MgNb4O10 (P1) by DFT (r2SCAN) → energy difference ΔE (non-polar reference minus polar structure) 105 meV atom⁻¹